Computed values

We ran r²SCAN + SOC on electrons in SrZnSi (space group P63/mmc) (remark: The undoped crystal's own electrons and holes change the coefficient by 10 μV/K or more up to 10²¹ per cm³ at 300 K, up to 10²¹ at 600 K and up to 10²¹ at 900 K, and the second set's often at heavier doping and lower temperature too. Those values hang on the overlap, and on giving electrons and holes the same relaxation time. r2SCAN can close a real gap. HSE06 gives these bands no gap) and found that its thermopower at room temperature for a doping level of 1e+21 cm⁻³ is -13 μV/K.

We ran r²SCAN + SOC on holes in Mg3HgS4 (space group P-43m) and found that its thermopower at room temperature for a doping level of 1e+18 cm⁻³ is 689 μV/K, its thermopower at room temperature for a doping level of 1e+19 cm⁻³ is 492 μV/K, its thermopower at room temperature for a doping level of 1e+20 cm⁻³ is 298 μV/K and its thermopower at room temperature for a doping level of 1e+21 cm⁻³ is 132 μV/K.